Computed values

Ni2Pt3O8 [No. 12] was studied in r2SCAN+U, where its mean Bader basin volume (Ni) equals 10.1 Å³, its mean Bader basin volume (Pt) equals 12.5 Å³ and its mean Bader basin volume (O) equals 11.1 Å³.